First-principles data

DFT (PBEsol) run on MoCo3Si3Ge (P1) finished: volume of the conventional unit cell = 96.39 Å³, number of formula units Z = 1
DFT-LDA run on Sn2SSe (Pmn21) finished: volume of the conventional unit cell (8 atoms) = 195.1 Å³, volume per atom = 24.39 Å³
DFT (PBEsol) run on orthorhombic MoW2 (Cmcm) finished: volume of the conventional unit cell = 186.8 Å³, number of formula units Z = 4
r2SCAN meta-GGA run on orthorhombic TaLiO3 (Pnma) finished: volume of the conventional unit cell = 202.8 Å³, number of atoms in the cell = 20
r2SCAN+D3(BJ) run on rhombohedral Mo2Nb2O11 (R-3m) finished: volume of the conventional unit cell (hexagonal axes) = 691.8 Å³, number of atoms in the cell = 45
HSE06 hybrid DFT run on tetragonal Pt2Co2Y4BC (I4/mmm) finished: volume of the conventional unit cell = 357.8 Å³, number of formula units Z = 2
r2SCAN+U run on tetragonal FeMn2F8 (I-42m) finished: volume of the conventional unit cell (22 atoms) = 247.3 Å³
DFT (PBEsol) run on tetragonal Al2NbCu (P4/mmm) finished: volume of the conventional unit cell = 58.43 Å³, number of atoms in the cell = 4
PET-MAD-S 1.6 (machine-learned potential) run on Sn5GeSi3C (Cm) finished: volume of the conventional unit cell = 497.3 Å³, number of formula units Z = 2
DFT-LDA run on tetragonal NiW (P4/mmm) finished: volume of the conventional unit cell = 25.26 Å³, number of formula units Z = 1
PET-OMAD-S (machine-learned potential) run on tetragonal Sn4S5 (I4/m) finished: volume of the conventional unit cell (Z = 2) = 426.0 Å³
BEEF-vdW run on c-Zr3N4 (I-43d) finished: volume of the conventional unit cell (Z = 4) = 315.0 Å³